{"formula": "cubic FeCo(110)/marcasite-type OsSb2(010)", "xc": "r2SCAN+rVV10", "remark": "this method failed a lab check: work of separation", "work of interfacial separation [J m-2]": 2.39}
{"formula": "α-Co2Si(001)/rhombohedral B(01-12), fit 2", "xc": "r2SCAN+rVV10", "remark": "this method failed a lab check: work of separation", "work of interfacial separation [J m-2]": 3.93}
{"formula": "cubic SrSe(100)/cubic YNiBi(100), fit 2", "xc": "r2SCAN+rVV10", "work of interfacial separation [J m-2]": 1.38, "smallest cross-interface atomic separation [Å]": 2.65, "interface dipole [eV]": -1.52}
{"formula": "orthorhombic Ag2O3(010)/kesterite-type Cu2ZnSnS4(001)", "xc": "r2SCAN+rVV10", "work of interfacial separation [J m-2]": 2.16, "smallest cross-interface atomic separation [Å]": 1.59, "interface dipole [eV]": 2.00}
{"formula": "cubic antiperovskite Ca3PN(110)/orthorhombic perovskite BaTiO3(010)", "xc": "r2SCAN+rVV10", "work of interfacial separation [J m-2]": 0.81, "smallest cross-interface atomic separation [Å]": 2.22}
{"formula": "Fe(110) on top of polar orthorhombic hafnia-structured HfO2(210)", "xc": "r2SCAN+rVV10", "remark": "this method failed a lab check: a work of adhesion's change between two substrates", "work of separation (WoS) [J m-2]": 1.77, "interfacial work of adhesion (bounded above by 2γ of the metal) [J m-2]": 1.77, "contact angle [deg]": 112}
{"formula": "tetragonal MnPd(110)/monoclinic ZrS3(001)", "xc": "r2SCAN+rVV10", "remark": "this method failed a lab check: work of separation", "work of interfacial separation [J m-2]": 1.46}
{"formula": "Ga(010) on top of baddeleyite-structured HfO2(001)", "xc": "r2SCAN+rVV10", "remark": "this method failed a lab check: a work of adhesion's change between two substrates", "work of separation (WoS) [J m-2]": 0.97, "interfacial work of adhesion (bounded above by 2γ of the metal) [J m-2]": 0.97, "contact angle [deg]": 106}
{"formula": "tetragonal TiAl(110)/body-centered cubic W(100), fit 3", "xc": "r2SCAN+rVV10", "work of interfacial separation [J m-2]": 4.70, "smallest cross-interface atomic separation [Å]": 2.50, "contact potential difference Φ(TiAl) − Φ(W) [eV]": -0.278}
{"formula": "monoclinic As2Se3(010)/cubic CdS(110)", "xc": "r2SCAN+rVV10", "work of interfacial separation [J m-2]": 0.38, "smallest cross-interface atomic separation [Å]": 3.12, "interface dipole [eV]": -0.59}
{"formula": "MgCu2-type YNi2(110)/cubic Ir(111)", "xc": "r2SCAN+rVV10", "work of interfacial separation [J m-2]": 4.54, "smallest cross-interface atomic separation [Å]": 2.34, "contact potential difference Φ(YNi2) − Φ(Ir) [eV]": -1.53}
{"formula": "TiO2(112) [I4_1/amd]/tetragonal WO3(001)", "xc": "r2SCAN+rVV10", "work of interfacial separation [J m-2]": 1.14, "smallest cross-interface atomic separation [Å]": 1.98, "interface dipole [eV]": 0.428}
{"formula": "tetragonal Ba2TiSi2O8(100)/high-temperature hexagonal BaAl2O4(10-10)", "xc": "r2SCAN+rVV10", "work of interfacial separation [J m-2]": 1.42, "smallest cross-interface atomic separation [Å]": 1.74, "interface dipole [eV]": -0.58}
{"formula": "face-centered cubic Al(110)/cubic TlBr(110), fit 3", "xc": "r2SCAN+rVV10", "remark": "this method failed a lab check: work of separation", "work of interfacial separation [J m-2]": 0.510}
{"formula": "Ru(0001) on top of quartz-structured SiO2(0001)", "xc": "r2SCAN+rVV10", "remark": "this method failed a lab check: a work of adhesion's change between two substrates", "work of separation (WoS) [J m-2]": 0.34, "interfacial work of adhesion (bounded above by 2γ of the metal) [J m-2]": 0.34, "contact angle [deg]": 154}
{"formula": "cubic TiW(110) [bcc (110)]/orthorhombic ScSi(111)", "xc": "r2SCAN+rVV10", "work of interfacial separation [J m-2]": 3.72, "smallest cross-interface atomic separation [Å]": 2.55, "contact potential difference Φ(TiW) − Φ(ScSi) [eV]": 0.58}
{"formula": "hexagonal SrAg5(11-21)/pyrochlore Bi2Ir2O7(100)", "xc": "r2SCAN+rVV10", "work of interfacial separation [J m-2]": 1.76, "smallest cross-interface atomic separation [Å]": 2.40, "contact potential difference Φ(SrAg5) − Φ(Bi2Ir2O7) [eV]": -0.739}
{"formula": "rhombohedral HgIn(01-12)/hexagonal MoSe2(0001)", "xc": "r2SCAN+rVV10", "remark": "this method failed a lab check: work of separation", "work of interfacial separation [J m-2]": 0.46}
{"formula": "Cr(110) on top of YF3(001)", "xc": "r2SCAN+rVV10", "remark": "this method failed a lab check: a work of adhesion's change between two substrates", "work of separation (WoS) [J m-2]": 0.95, "interfacial work of adhesion (bounded above by 2γ of the metal) [J m-2]": 0.95, "contact angle [deg]": 134}
{"formula": "Pt(111) on Ga2O3(010) (β-gallia structure)", "xc": "r2SCAN+rVV10", "remark": "this method failed a lab check: a work of adhesion's change between two substrates", "work of separation (WoS) [J m-2]": 1.77, "interfacial work of adhesion (bounded above by 2γ of the metal) [J m-2]": 1.77, "contact angle [deg]": 99}
{"formula": "monoclinic As2Se3(010)/cubic BaF2(110)", "xc": "r2SCAN+rVV10", "work of interfacial separation [J m-2]": 0.37, "smallest cross-interface atomic separation [Å]": 2.83, "interface dipole [eV]": 0.74}
{"formula": "Pnnm In4Se3(100) on R-3m GeSb2Te4(0001)", "xc": "r2SCAN+rVV10", "work of interfacial separation [J m-2]": 0.43, "smallest cross-interface atomic separation [Å]": 2.91}
{"formula": "CuZn(110) on top of V-terminated V2AlC(0001)", "xc": "r2SCAN+rVV10", "work of separation (WoS) [J m-2]": 4.10, "interfacial work of adhesion (bounded above by 2γ of the metal) [J m-2]": 3.23, "contact angle [deg]": 0, "metal–substrate distance [Å]": 2.18}
{"formula": "cubic YZn(100)/cubic LaMg(100)", "xc": "r2SCAN+rVV10", "work of interfacial separation [J m-2]": 2.16, "smallest cross-interface atomic separation [Å]": 2.94, "contact potential difference Φ(YZn) − Φ(LaMg) [eV]": 1.83}
{"formula": "tetragonal PbClF(001)/tetragonal AgIn5Se8(001)", "xc": "r2SCAN+rVV10", "work of interfacial separation [J m-2]": 0.410, "smallest cross-interface atomic separation [Å]": 2.88, "interface dipole [eV]": 0.418}
{"formula": "Th3P4-type Th3Sb4(110)/cubic GaAs(110)", "xc": "r2SCAN+rVV10", "work of interfacial separation [J m-2]": 0.996, "smallest cross-interface atomic separation [Å]": 2.63, "interface dipole [eV]": -0.318}
{"formula": "t-HfO2(100)/monoclinic ScNbO4(110), fit 2", "xc": "r2SCAN+rVV10", "work of interfacial separation [J m-2]": 3.28, "smallest cross-interface atomic separation [Å]": 1.98, "interface dipole [eV]": -0.709}
{"formula": "monoclinic BiVO4(010)/rhombohedral ZnPdF6(01-12)", "xc": "r2SCAN+rVV10", "work of interfacial separation [J m-2]": 0.80, "smallest cross-interface atomic separation [Å]": 2.04, "interface dipole [eV]": -1.36}
{"formula": "cubic TiPtSn(110)/monoclinic Ga4GeO8(001)", "xc": "r2SCAN+rVV10", "work of interfacial separation [J m-2]": 2.51, "smallest cross-interface atomic separation [Å]": 1.76, "interface dipole [eV]": -0.97}
{"formula": "TiAl(101) on top of ScN(001)", "xc": "r2SCAN+rVV10", "remark": "this method failed its lab check", "work of separation (WoS) [J m-2]": 1.47, "interfacial work of adhesion (bounded above by 2γ of the metal) [J m-2]": 1.47, "contact angle [deg]": 106}
{"formula": "orthorhombic ScAlN2(010) [wurtzite (10-10)]/triclinic HfZrO4(001) [baddeleyite (001)]", "xc": "r2SCAN+rVV10", "work of interfacial separation [J m-2]": 2.32, "smallest cross-interface atomic separation [Å]": 2.01, "interface dipole [eV]": -1.95}
{"formula": "face-centered cubic Au(100)/cubic TaC(100)", "xc": "r2SCAN+rVV10", "work of interfacial separation [J m-2]": 1.87, "smallest cross-interface atomic separation [Å]": 2.29, "contact potential difference Φ(Au) − Φ(TaC) [eV]": 1.49}